DFT results

[r2SCAN] Ru2ScSi2 in Pbcm: E_form = -0.9 eV/atom
[r2SCAN] fluorite CdF2 in Fm-3m: D_calc = 6.39 g/cc, cohesive energy per atom = 3.44 eV/atom [expt.: density = 6.382 g/cm³ (293 K), cohesive energy = 229.8 kcal/mol]
[PBEsol+SOC] CaGe in Cmcm (remark: doubtful): mean Fermi velocity ⟨v_F⟩ = 3.822 10⁵ m/s
[PBE] Mn3S8V2 in P-3m1: net spin moment = 0.6 μ_B/atom
[r2SCAN] F6LiMg2Na in Pmc21: net spin moment = 0.0 μ_B/atom
[PBEsol+D3(BJ)] cubic AlSb: calculated direct band gap = 1.754 eV [expt.: smallest direct gap = 2.3 eV (300 K)]
[GW (G₀W₀@PBE)] fluorite-type BaCl2, external pressure of 2 GPa: calculated band gap = 8.0 eV
[PBEsol] L12 Pt3Y, (001) plane strained biaxially by +2%: basal-plane ρλ = 10.60 10⁻¹⁶ Ω m², bulk resistivity × MFP, c direction = 10.15 10⁻¹⁶ Ω m², elastic strain energy = 10.54 meV/atom, mean in-plane stress (negative in compression) = 4.756 GPa
[r2SCAN] CuNiTi4 in P4/mmm: D_calc = 5.85 g/cc, energy above the lowest-energy combination of other phases = 1 meV/atom, cohesive energy per atom = 4.74 eV/atom, DOS(E_F) = 0.63 per eV per atom
[PBE] AsDy5Ge3 in P63/mcm: cell volume per atom = 24 Å^3/atom
[r2SCAN] Na3SrNiGe in P4/nmm: cell volume per atom = 30 Å^3/atom
[r2SCAN] Ac3K2Te4 in P-3m1: net spin moment = 0.0 μ_B/atom